Calculated properties

[r2SCAN meta-GGA] tetragonal EuSi2 (I41/amd, #141): max. atomic moment = 6.73 μ_B, μ_0M = 0.00 T, magnitude of the spin polarization at the Fermi level = 0.0 %, energy advantage of parallel spin alignment over the best alternative arrangement = -7 meV per magnetic atom
[r2SCAN meta-GGA] rhombohedral CrO2 (R-3m, #166) (remark: the magnetic order is undecided): max. atomic moment = 1.84 μ_B, μ_0M = 0.71 T, magnitude of the spin polarization at the Fermi level = 100 %, energy advantage of parallel spin alignment over the best alternative arrangement = 3 meV per magnetic atom; vs observed: CrO2 (rutile, P42/mnm): saturation magnetisation = 0.647 T (293 K)
[r2SCAN meta-GGA] triclinic RbEuAs2O7 (P1, #1) (remark: the magnetic order is undecided): max. atomic moment = 5.92 μ_B, μ_0M = 0.35 T, energy advantage of parallel spin alignment over the best alternative arrangement = 0.0 meV per magnetic atom
[GGA-PBE] KU2Se6 (Immm): max. atomic moment = 1.91 μ_B, μ_0M = 0.19 T, magnitude of the spin polarization at the Fermi level = 92 %, energy advantage of parallel spin alignment over the best alternative arrangement = 0.0 meV per magnetic atom